First-principles data

Heusler TiMnCo2 (Fm-3m) by r2SCAN -> absorption of a small sphere in water (400 to 700 nm) 7.3 μm²/μm³, absorption of a small sphere in water (700 to 1350 nm) 3.9 μm²/μm³
Cu₆ZnSi (P6̄m2, hexagonal) by r2SCAN -> absorption of a small sphere in water (400 to 700 nm) 23 μm²/μm³, absorption of a small sphere in water (700 to 1350 nm) 2.1 μm²/μm³
BaRh₆Ga₁₂ (R3̄m, rhombohedral) by r2SCAN -> absorption of a small sphere in water (400 to 700 nm) 16 μm²/μm³, absorption of a small sphere in water (700 to 1350 nm) 5.9 μm²/μm³
Ni₇AlSb₂P₂ (I4/mmm, tetragonal) by r2SCAN -> absorption of a small sphere in water (400 to 700 nm) 16 μm²/μm³, absorption of a small sphere in water (700 to 1350 nm) 3.2 μm²/μm³
CaSc₃In₄ (R3̄m, rhombohedral) by r2SCAN -> absorption of a small sphere in water (400 to 700 nm) 15 μm²/μm³, absorption of a small sphere in water (700 to 1350 nm) 5.0 μm²/μm³
Pd₇Al₂Sn (I4/mmm, tetragonal) by r2SCAN -> absorption of a small sphere in water (400 to 700 nm) 19 μm²/μm³, absorption of a small sphere in water (700 to 1350 nm) 4.2 μm²/μm³
Y₄ScRh₅ (P4/mmm, tetragonal) by r2SCAN -> absorption of a small sphere in water (400 to 700 nm) 23 μm²/μm³, absorption of a small sphere in water (700 to 1350 nm) 6.1 μm²/μm³
Sb₃O₇ (Imma, orthorhombic) by r2SCAN -> absorption of a small sphere in water (400 to 700 nm) 3.8 μm²/μm³, absorption of a small sphere in water (700 to 1350 nm) 12 μm²/μm³
CaPdPtIn (F4̄3m, cubic) by r2SCAN -> absorption of a small sphere in water (400 to 700 nm) 33 μm²/μm³, absorption of a small sphere in water (700 to 1350 nm) 3.7 μm²/μm³
La₂AgSi₃ (Imm2, orthorhombic) by r2SCAN -> absorption of a small sphere in water (400 to 700 nm) 16 μm²/μm³, absorption of a small sphere in water (700 to 1350 nm) 5.9 μm²/μm³
Y₆Ge₂Te₃Se (C2/m, monoclinic) by r2SCAN+rVV10 -> absorption of a small sphere in water (400 to 700 nm) 15 μm²/μm³, absorption of a small sphere in water (700 to 1350 nm) 9.2 μm²/μm³
Sc4Mg3Cu (P4/mmm) by r2SCAN -> absorption of a small sphere in water (400 to 700 nm) 27 μm²/μm³, absorption of a small sphere in water (700 to 1350 nm) 6.3 μm²/μm³